Simulation summary

| crystal | symmetry | method | remark | result |
|---|---|---|---|---|
| triclinic magnesium cadmium zinc selenide (MgCdZnSe3) | P1 | r2SCAN+rVV10 | - | unit cell volume (12 atoms) 305.9 Å³ |
| trigonal Li2SeBr6 | P-31m | r2SCAN+rVV10 | - | unit cell volume (9 atoms) 235.2 Å³; volume per atom 26.13 Å³ |
| monoclinic intermetallic Mo5Sn | P2/m | DFT (LDA) | - | unit cell volume 95.09 Å³; number of formula units Z 1 |
| rhombohedral sodium lithium niobium oxide (NaLiNb2O6) | R3 | DFT-PBEsol | - | unit cell volume (hexagonal axes) 357.3 Å³; number of formula units Z 3 |
| KMgBN2 | I-4m2 | BLYP | - | unit cell volume (10 atoms) 195.8 Å³ |
| CrAu4 | C2/m | HISS | - | unit cell volume 172.9 Å³; number of formula units Z 2 |
| monoclinic yttrium molybdenum oxide (Y2Mo4O15) | P2_1/c | vdW-DF3-opt2 | - | unit cell volume 663.6 Å³; number of formula units Z 2 |
| Heusler Rh2MnGe | Fm-3m | revTPSS | - | unit cell volume (16 atoms) 214.7 Å³ |
| orthorhombic Cu2ZnSnS4 (copper zinc tin sulfide) | Aem2 | PET-MAD-S 1.6 (machine-learned potential) | - | unit cell volume (32 atoms) 643.0 Å³ |
| VCrNi14 | P4/mmm | DFT-r2SCAN | - | unit cell volume (16 atoms) 171.7 Å³ |
| rhombohedral intermetallic YSc2Au4Zn | R-3m | DFT-r2SCAN | - | unit cell volume (hexagonal axes) 471.1 Å³; number of formula units Z 3 |
| K2CdGeSe4 | I-42m | DFT-r2SCAN | - | unit cell volume (Z = 2) 444.5 Å³ |
| LaNiRhSnSb | P4/nmm | DFT-r2SCAN | - | unit cell volume 209.6 Å³; number of formula units Z 2 |
| trigonal Si4CGe3 | P3m1 | MACE-MPA-0 (machine-learned potential) | - | unit cell volume 152.2 Å³; number of formula units Z 1 |
| monoclinic magnesium cadmium zinc telluride (MgCd2ZnTe4) | Cm | MACE-MPA-0 (machine-learned potential) | - | unit cell volume 552.5 Å³; number of formula units Z 2; volume per atom 34.53 Å³ |
| monoclinic W2TiS5Te | Cm | rVV10 | - | unit cell volume (18 atoms) 370.8 Å³; volume per atom 20.60 Å³ |
| monoclinic InSiTe3 | C2/m | DFT (LDA) | - | unit cell volume (Z = 4) 601.0 Å³ |
| tetragonal SnSiS4 | P-4m2 | PBE+D3(BJ) | - | unit cell volume 137.6 Å³; number of formula units Z 1 |
| Ba2CaBiO6 | R-3 | DFT-PBEsol | - | unit cell volume (hexagonal axes, 30 atoms) 476.4 Å³; volume per atom 15.88 Å³ |
| CoNiCd2 | P4/mmm | SevenNet-0 (machine-learned potential) | doubtful: it relaxed to a cell whose proportions differ from the given one's by over 8% | unit cell volume 60.81 Å³; number of atoms in the cell 4 |
| monoclinic titanium iridium silicide (TiIrSi2) | P2_1/m | DFT-PBE | - | unit cell volume (8 atoms) 114.9 Å³; volume per atom 14.37 Å³ |
| L12 yttrium trialuminide | - | DFT-r2SCAN | - | unit cell volume (Z = 1) 76.44 Å³; volume per atom 19.11 Å³ |
| Pb2Lu2ZnW2O12 | R-3 | DFT-PBEsol | - | unit cell volume (hexagonal axes, 57 atoms) 705.6 Å³; volume per atom 12.38 Å³ |
| rhombohedral In5PSb4 | R3m | BEEF-vdW | - | unit cell volume (hexagonal axes, 30 atoms) 1056 Å³ |